First-principles data

[r²SCAN] lanthanum orthophosphate (LaPO4) (I-42m): unit cell volume = 163.9 Å³, number of atoms in the cell = 12, volume per atom = 13.66 Å³
[PBEsol] tetragonal calcium tungsten oxide: cell volume V = 307.0 Å³, number of atoms in the cell = 24, volume per atom = 12.79 Å³
[rev-vdW-DF2] NaCl-type ytterbium(II) selenide: cell volume = 194.7 Å³, number of formula units Z = 4
[r²SCAN+rVV10] orthorhombic calcium titanium oxide: unit cell volume = 221.2 Å³, number of atoms in the cell = 20
[HSE12s] Hf2AuC (R3m): volume of the unit cell (hexagonal axes) = 197.9 Å³, number of atoms in the cell = 12
[HSE06] MoPd8 (I4/mmm): volume of the unit cell = 266.2 Å³, number of formula units Z = 2
[PBE+U] Ca2VNi3O8 (P2/c): cell volume V = 331.5 Å³, number of formula units Z = 2
[LDA] In4AlP2As3 (R3m): cell volume V (hexagonal axes) = 765.9 Å³, number of atoms in the cell = 30
[rev-vdW-DF2] FeNiSe (P-3m1): conventional cell volume = 93.13 Å³, number of formula units Z = 2
[rVV10] WMoS2Te2 (P3m1): volume of the unit cell = 132.5 Å³, number of atoms in the cell = 6, volume per atom = 22.08 Å³
[r²SCAN+D3(BJ)] RaTiO3 (Pm-3m): conventional cell volume = 65.83 Å³, number of atoms in the cell = 5, volume per atom = 13.17 Å³
[MACE-MPA-0 (machine-learned potential)] YPdAs2 (P4/nmm): unit-cell volume = 158.8 Å³, number of atoms in the cell = 8
[B1WC] Cs2InBiCl6 (Fm-3m): cell volume V = 1414 Å³, number of formula units Z = 4, volume per atom = 35.34 Å³
[MS2] NaBaP3O9 (P212121): unit cell volume = 789.0 Å³, number of atoms in the cell = 56, volume per atom = 14.09 Å³
[r²SCAN] gamma-cuprous iodide (F-43m): unit-cell volume = 221.9 Å³, number of atoms in the cell = 8
[r²SCAN+U] CaFeF6 (C2/c): cell volume V = 443.5 Å³, number of atoms in the cell = 32, volume per atom = 13.86 Å³
[SevenNet-l3i5+D3(BJ) (machine-learned potential)] In4GaAs5 (I-4): unit-cell volume (20 atoms) = 548.1 Å³
[SevenNet-l3i5 (machine-learned potential)] ordered In0.5Al0.5Sb (P3m1): volume of the unit cell (4 atoms) = 132.5 Å³
[HSE06] Li2Hg2GePo5 (C2): cell volume V (20 atoms) = 700.4 Å³, volume per atom = 35.02 Å³
[PET-OMat-S (machine-learned potential)] HfAl (P4/mmm): volume of the conventional unit cell (Z = 1) = 37.59 Å³
[HSE06] Ca2Hf5O12 (P1): volume of the conventional unit cell = 236.2 Å³, number of formula units Z = 1
[r²SCAN] Sr2LuReO6 (P-1): volume of the conventional unit cell = 134.9 Å³, number of atoms in the cell = 10
[PBE] NaMgSb (P4/nmm): conventional cell volume (Z = 2) = 170.5 Å³
[HSE06] Cs2ZrO3 (Cmcm): unit cell volume (Z = 4) = 524.6 Å³, volume per atom = 21.86 Å³